DFT results

InSbF6 [C2/m, #12], uniaxially strained by +1.5% along [100] | LDA | directionally averaged hole effective mass (harmonic mean): 1.018 mₑ